Simulation summary

Task: estimate the DFT-r2SCAN result for Cr2BaLi2O8 in No. 148.
Answer: oxidation limit against Li 4.08 V, reduction limit against Li 2.65 V, capacity for Li of the first step of oxidation 70 mAh/g and capacity for Li of the first step of reduction 70 mAh/g